Calculated properties

Formula  Space group  Theory  Share of the lattice thermal conductivity that is tunnelling between modes in r2SCAN at 300 K [%]  Ratio of the best direction's lattice thermal conductivity to the worst's at 300 K by the Boltzmann equation in r2SCAN  Lattice thermal conductivity in its worst direction at 300 K by the Boltzmann equation in r2SCAN [W/(m K)]  Mean width of the phonons, as a share of their frequency, in r2SCAN at 300 K [%]  Mean lattice thermal conductivity at 300 K by the Boltzmann equation in r2SCAN [W/(m K)]
Mg2Sn2As3P  C2, monoclinic  Boltzmann equation in r2SCAN  0.50  1.19  11.81  0.8  12.74